Crystal; Symmetry; Method; Unscreened plasma frequency [eV]; Square root of the mean-square Fermi velocity [×10⁵ m/s]; Resistivity–mean free path product (ρλ) [×10⁻¹⁶ Ω m²]; Lowest Drude plasma frequency [eV]; Maximum plasma energy ħω_p [eV]; ρλ product along the best axis [×10⁻¹⁶ Ω m²]
Al3 Mn4 Ti1; P4/mmm; r2SCAN; 4.60; 4.73; 12.4; 3.31; 5.13; 9.90
YIr3Al2; P6/mmm; r2SCAN; 4.82; 5.38; 14.1; 2.62; 7.47; 6.85
Ag1 Ga2 Zn6; Immm; r2SCAN; 6.49; 11.5; 14.0; 5.81; 7.24; 11.4
BaCu6Te6S; P2; r2SCAN; 0.43; 2.71; 775; 0.30; 0.52; 566
Cu3 Sr3 Zn2; Cmcm; r2SCAN; 3.20; 4.11; 22.3; 2.29; 3.67; 17.3
Ag3 F10 K4; I4/mmm; r2SCAN; 2.44; 4.05; 34.3; 0.09; 2.99; 22.9
Pd3 Pt3 Zn1; P6₃/m; r2SCAN; 3.33; 2.20; 12.1; 3.06; 3.82; 9.17
Ag2 Au1 Zn6; C2/c; r2SCAN; 7.29; 11.0; 11.0; 6.64; 7.91; 10.0
Hf1 Pd4 Pt4; I4/mmm; r2SCAN; 5.16; 3.70; 8.43; 4.81; 5.32; 8.26
Ac5 O12 Sn2; C2/m; r2SCAN; 0.62; 0.68; 95.8; 0.53; 0.73; 76.7
Al1 Fe5 Pt6; Cmmm; r2SCAN; 5.34; 5.33; 12.2; 5.19; 5.49; 10.9
Mg3Zr5; Pmm2; r2SCAN; 2.09; 2.28; 28.0; 1.21; 2.99; 15.1
Ag3 Al5 Ca2; Ibam; r2SCAN; 4.72; 6.57; 15.5; 4.60; 4.92; 13.6
In1 Pd7 Sn2; I4/mmm; r2SCAN; 5.36; 7.79; 14.0; 4.93; 6.13; 10.9
B1 Co3 Fe1 La1; P6/mmm; r2SCAN; 3.16; 2.63; 16.4; 2.40; 4.28; 10.9
Ag1 Au1 Ni1; P4/nmm; r2SCAN; 6.52; 6.15; 10.0; 6.48; 6.54; 9.76